According to r²SCAN, GaN3Sc2 [P2/m] has a cell volume of 130.5 Å³, a number of formula units Z of 2 and a volume per atom of 10.88 Å³.
According to HSE06, CuCd2GaTeS3 [Cm] has a unit-cell volume of 387.8 Å³ and a number of atoms in the cell of 16.
According to PET-OMat-S (machine-learned potential), Co2CuNi [P-6m2] has a unit cell volume (4 atoms) of 44.32 Å³.
According to PET-OMat-S (machine-learned potential), CoFeNi3 [R3m] has a cell volume (hexagonal axes, Z = 3) of 164.2 Å³ and a volume per atom of 10.95 Å³.
According to r²SCAN+U, Rb2Co2O5 [C2/m] has a volume of the unit cell (36 atoms) of 634.3 Å³.
At the r²SCAN level, AlCu3Lu2S6 [P31m] shows a unit cell volume (Z = 1) of 230.3 Å³.
According to r²SCAN, AuBr3Rb4 [Cmmm] has a unit cell volume of 668.0 Å³ and a number of atoms in the cell of 16.
According to r²SCAN, NiPSr [P-6m2] has a conventional cell volume of 59.49 Å³ and a number of atoms in the cell of 3.
According to HSE06, Ir2NbRh [P4/mmm] has a cell volume of 57.89 Å³ and a number of formula units Z of 1.
According to r²SCAN, CeCr2Si2C [P4/mmm] has a volume of the unit cell (6 atoms) of 85.62 Å³.
At the PBEsol level, In3La3Pt2Rh [P-62m] shows a cell volume V (9 atoms) of 207.1 Å³.
According to BLYP, skutterudite iridium triantimonide has a conventional cell volume of 880.6 Å³ and a number of atoms in the cell of 32.
According to vdW-DF2, wurtzite BP [P63mc] has a unit cell volume (4 atoms) of 50.41 Å³ and a volume per atom of 12.60 Å³.
At the PET-OMat-S (machine-learned potential) level, Fe5MnSn2 [Amm2] shows a unit cell volume (16 atoms) of 224.5 Å³.
At the PBEsol level, Ag3AuIn2 [Pm] shows a conventional cell volume of 110.8 Å³, a number of atoms in the cell of 6 and a volume per atom of 18.47 Å³.
According to r²SCAN, NaLi2P [Pmmn] has a conventional cell volume of 143.7 Å³ and a number of formula units Z of 2.